DFT results

Within r2SCAN, CaWON2 (Pmc21, #26) is found to have a formation energy relative to the convex hull of 0.0 meV atom⁻¹, an energy of cohesion of 6.06 eV atom⁻¹, a volumetric mass density of 6.93 g/cm3 and a ΔHf (incl. SOC) of -1.558 eV atom⁻¹. Sr2Al6O11 (Pnnm, #58) was studied in r2SCAN shifted to the HSE06 gap, where its E_onset (direct absorption, α = 1/μm) equals 6.47 eV, its calculated absorption edge offset above Eg equals 0.53 eV, its E_onset (direct absorption, α = 10/μm) equals 7.54 eV, its absorption coefficient at 589 nm from direct transitions equals 0.00 per μm and its ideal solar conversion efficiency of a 0.5 micron thick PV cell without phonon-assisted absorption equals 0.0 %. SmCuSn (P63mc, #186) was studied in r2SCAN, where its bulk modulus K equals 81 GPa. ordered Mg0.5Zn1.5Ag (C2/m, #12) was studied in r2SCAN, where its ΔHf equals -0.07 eV atom⁻¹. Within GLLB-SC, TlAsP2S6 (P21) is found to have a calculated Eg (direct) of 3.825 eV. The (100) face of Rb2GeB4O9 (P21, #4) (terminated by O (out of BO), with B, O, O, BO, O, 2 O, BO, B (out of BO) and Rb3Ge2O2 beneath) was studied in r2SCAN, where its outward displacement of the outermost O atoms relative to the slab centre equals -1.19 Å. Within HSE06, the (11-20) face of SrAu6Ge (R-3m, #166) (10.3 Å thick film) (remark: doubtful: it includes the strain energy of another functional's geometry) is found to have a surface energy per unit area of 0.74 J/m2. The (13-41) surface of KBa4Sr3Bi3Te3 (R3) was studied in r2SCAN+rVV10 (remark: may be polar), where its surface energy per unit area equals 0.67 J/m2. Substitutional O on the Sb site in Zn2Si2SbAs3 (C2, #5) (in the growth limit that most favours this defect) was studied in r2SCAN with HSE06 band edges, where its formation energy (EF = Eg/2) equals 2.36 eV. SrOsRuO6 (P312, #149) was studied in PBEsol (remark: doubtful: so small a gap may close between the k-points), where its calculated Eg equals 0.04 eV. Sc3VC3 (Cmcm) was studied in r2SCAN, where its electric field gradient Vzz at V equals -12.6 ×10²¹ V/m², its V-site field-gradient asymmetry parameter equals 0.86, its magnitude of the V quadrupole coupling constant equals 15.9 MHz and its highest-frequency V NQR line equals 3.13 MHz. Within r2SCAN + SOC, free carriers (electrons) in Sr2YAlS5 (Cmc21, #36) is found to have a Seebeck coefficient at 900 K and a carrier concentration of 1e+18 cm⁻³ of -579 μV K⁻¹, a Seebeck coefficient at 900 K and a carrier concentration of 1e+19 cm⁻³ of -381 μV K⁻¹, a Seebeck coefficient at 900 K and a carrier concentration of 1e+20 cm⁻³ of -193 μV K⁻¹ and a Seebeck coefficient at 900 K and a carrier concentration of 1e+21 cm⁻³ of -50 μV K⁻¹.